{"formula": "ClI2Rh", "case": "substitutional Se on the I site (SeI) in a sheet, 1 of 16 replaced", "xc": "DFT (LDA)", "remark": "doubtful: it includes the strain energy of another functional's geometry", "substitution energy [eV]": 1.21}
{"formula": "CaO4Ru", "sg": "I41/amd", "xc": "DFT-r2SCAN", "mean Bader charge (Ca) [e]": 1.66, "mean Bader charge (Ru) [e]": 2.12, "mean Bader charge (O) [e]": -0.94}
{"formula": "RbSe3Ti", "sg": "P-1", "xc": "DFT-HSE06", "calculated least direct gap [eV]": 1.48, "calculated band gap with spin-orbit coupling [eV]": 1.41}
{"formula": "melt-quenched amorphous Ta0.84Si0.16O2.42", "xc": "r²SCAN+rVV10", "remark": "a learned potential made the glass", "density [g/cm³]": 6.430, "Young's modulus [GPa]": 79.120, "mean coordination of the cations": 5.198, "mean bond length [Å]": 1.900, "formation energy [eV/atom]": -3.004}